Computed values

When orthorhombic La2InAs (space group Cmcm) is calculated with the RPA on formation and cohesion (on PBEsol's orbitals) (remark: from fcc In and grey As), the formation energy by the RPA is -1.06 eV per atom.